compound & space group & theory & formation energy per atom [eV/atom] \\
\hline
Pd6GaTe & P4/mmm & DFT (r2SCAN) & -0.33 \\
Tm$_{2}$TeO$_{6}$ & P4$_{2}$/mnm & DFT (r2SCAN) & -2.79 \\